{"compound": "Co5PdNi2", "space_group": "R3m", "method": "DFT (r2SCAN)", "unit-cell volume (hexagonal axes, 24 atoms) [Å³]": 272.7}
{"compound": "Mg3Ir3Si8", "space_group": "F-43m", "method": "DFT (r2SCAN)", "unit-cell volume (112 atoms) [Å³]": 1817}
{"compound": "δ-VN", "method": "GFN1-xTB (tight binding)", "unit-cell volume [Å³]": 66.66, "number of formula units Z": 4}
{"compound": "TiMoS3Se", "space_group": "P3m1", "method": "GFN1-xTB (tight binding)", "remark": "doubtful: it relaxed to a cell whose proportions differ from the given one's by over 8%", "unit-cell volume (12 atoms) [Å³]": 217.2}
{"compound": "Cs2Te3", "space_group": "Cmc21", "method": "r2SCAN+rVV10", "unit-cell volume (Z = 4) [Å³]": 892.2, "volume per atom [Å³]": 44.61}
{"compound": "Ir2Ga3", "space_group": "P-4c2", "method": "DFT (r2SCAN)", "unit-cell volume (20 atoms) [Å³]": 310.6}
{"compound": "LaSc3Se4O4", "space_group": "C2", "method": "DFT (r2SCAN)", "unit-cell volume (Z = 2) [Å³]": 406.9}
{"compound": "ZrSeTe", "space_group": "P3m1", "method": "vdW-DF3-opt1", "unit-cell volume (3 atoms) [Å³]": 81.51}
{"compound": "BeHg2SeTe2", "space_group": "Imm2", "method": "hybrid DFT (HSE06)", "unit-cell volume (Z = 2) [Å³]": 339.9, "volume per atom [Å³]": 28.32}
{"compound": "spinel LiTi2O4", "method": "DFT-PBEsol", "unit-cell volume (Z = 8) [Å³]": 589.0, "volume per atom [Å³]": 10.52}
{"compound": "RhSn2", "space_group": "I4/mcm", "method": "DFT (r2SCAN)", "unit-cell volume (Z = 4) [Å³]": 236.2}
{"compound": "Pt3PbBi4", "space_group": "P63/mmc", "method": "DFT (r2SCAN)", "unit-cell volume (16 atoms) [Å³]": 453.4, "volume per atom [Å³]": 28.34}
{"compound": "ZnTiCo6C2", "space_group": "P4/mmm", "method": "DFT (r2SCAN)", "unit-cell volume (10 atoms) [Å³]": 101.7, "volume per atom [Å³]": 10.17}
{"compound": "SrRhZn", "space_group": "Pnma", "method": "DFT-PBEsol", "unit-cell volume [Å³]": 245.5, "number of atoms in the cell": 12}
{"compound": "EuNd2FeGe2", "space_group": "Pnma", "method": "PBE+U", "unit-cell volume [Å³]": 622.3, "number of atoms in the cell": 24}
{"compound": "TlInSe", "space_group": "C2/m", "method": "DFT-PBEsol", "unit-cell volume [Å³]": 338.3, "number of atoms in the cell": 12}
{"compound": "ScPdBC", "space_group": "P4/nmm", "method": "DFT (r2SCAN)", "unit-cell volume (8 atoms) [Å³]": 99.04}
{"compound": "A15 V3Pt", "space_group": "Pm-3n", "method": "DFT-PBEsol", "unit-cell volume (Z = 2) [Å³]": 107.4}
{"compound": "Y2AuPd3", "space_group": "P4mm", "method": "DFT-PBEsol", "unit-cell volume (6 atoms) [Å³]": 113.5, "volume per atom [Å³]": 18.91}
{"compound": "HfNbSi2C4", "space_group": "P3m1", "method": "DFT-PBEsol", "unit-cell volume [Å³]": 201.3, "number of atoms in the cell": 16}
{"compound": "B1 SnC", "method": "DFT-PBEsol", "unit-cell volume [Å³]": 106.8, "number of atoms in the cell": 8}
{"compound": "Zn3Ag", "space_group": "Cmmm", "method": "DFT-PBEsol", "unit-cell volume (Z = 2) [Å³]": 116.9}
{"compound": "DyMnC2", "space_group": "Amm2", "method": "DFT (r2SCAN)", "unit-cell volume [Å³]": 101.3, "number of atoms in the cell": 8}
{"compound": "TaPt8", "space_group": "I4/mmm", "method": "r2SCAN-L", "unit-cell volume [Å³]": 284.2, "number of formula units Z": 2, "volume per atom [Å³]": 15.79}